[DFT (r2SCAN)] YPd2Zn2 in P21/m: modulus of elasticity in shear = 20.8 GPa, Young's modulus (Y) = 58.0 GPa, Poisson ratio = 0.40, D_calc = 8.10 g/cm3, bulk modulus = 89.2 GPa, AU = 5.1
[DFT (r2SCAN)] Sr3Cu3Zn in Cmcm: ΔHf = -0.1 eV/atom